DFT results

ZrIr4Zn2Ga (space group P4/mmm, tetragonal) was studied in r²SCAN (remark: metallic, and in good metals electrons carry most of the heat), where its B/G equals 2.41, its P-wave velocity V_P equals 4.88 km s⁻¹, its v_t equals 2.52 km s⁻¹, its Debye velocity equals 2.82 km s⁻¹, its Debye temperature T_D equals 344 K and its minimum lattice contribution to the thermal conductivity equals 0.92 W/m·K.